Calculations on Co2YGeP (space group I4mm, #107) with r²SCAN + SOC yield a spin magnetisation of 0.22 T.

With r²SCAN+U, we obtain for GaFeF6 (space group R-3, #148) (at 600 K) a lattice thermal conductivity of 4.2 W/(m K), an isotopically pure lattice thermal conductivity of 4.2 W/(m K), a lattice thermal conductivity in 100 nm grains of 3.7 W/(m K), a lattice thermal diffusivity of 1.3 mm²/s, an isochoric heat capacity of 3.25 MJ/(m³ K) and a heat capacity weighted anharmonic linewidth percent of frequency of 5.2.

With r²SCAN+rVV10, we obtain for C12H21NO (space group P21) an energy above hull of 119 meV/atom, a cohesive energy of 4.43 eV/atom and a density of 1.22 g/cm³.

With r2SCAN, we obtain for AlBiBa2O6 (space group P6_3mc, #186) a magnetic moment of 0.00 μB per atom.

With r²SCAN+rVV10, we obtain for cubic ScPd3 (100)/cubic BaNbO3 (100) a work of separation of 2.46 J/m², a shortest distance across of 2.26 Å and a contact potential of 2.28 eV.

Calculations on PuSrTl2Se4 (space group P2/m, #10) with r²SCAN+rVV10 yield a magnetic moment of 0.00 μB per atom.

Calculations on hexagonal MoSe2 (0001)/cubic ZnGa2O4 (111) with r²SCAN+rVV10 yield a work of separation of 0.79 J/m², a shortest distance across of 2.33 Å and an interface dipole of -0.71 eV.

With PBEsol, we obtain for Ti substituting for Sc in Li2ScMnS4 (space group P2/m) (1 in 4) a substitution energy of 1.17 eV.

Calculations on SrPH (space group P2_1/m, #11) with r2SCAN yield an energy above hull of 0.0 meV/atom, a cohesive energy of 3.41 eV/atom and a density of 3.16 g/cm³.

With HSE06, we obtain for a vacancy–Zn defect pair (v_{Al}–Zn_{Al}) in aluminium nitride (remark: Zn_Al–v_Al(+1) can rearrange into a lower defect; Zn_Al–v_Al can rearrange into a lower defect; v_Al can rearrange into a lower defect) a binding energy (positive if they attract) (Fermi level at the valence band's top) of 0.04 eV.

Calculations on P incorporated on the Si sublattice in Cu2SiS3 (space group Cmc2_1, #36) with r²SCAN with HSE06 band edges yield a transition level above valence band (+1/0) of 0.77 eV, a transition level below conduction band (+1/0) of 1.62 eV, a transition level above valence band (0/-1) of 0.87 eV and a transition level below conduction band (0/-1) of 1.52 eV.

With HSE06+D3(BJ), we obtain for Ta4Ti4Se3S (space group I4mm, #107) a formation energy of -0.96 eV per atom.